Calculated properties

formula; space group; functional; result
silver manganese tin sulfide Ag2MnSnS4; Pmn21; r2SCAN; unit cell volume (Z = 2) 377.6 Å³
SiSn; I-4m2; GFN1-xTB (tight binding); "unit cell volume 75.62 Å³; number of formula units Z 2"